Computed values

Crystal, Symmetry, Case, Method, Remark, Electron effective mass [mₑ]
C6H4ClNO, P2_1, +2% equibiaxial strain in (100), rVV10, doubtful, 2.68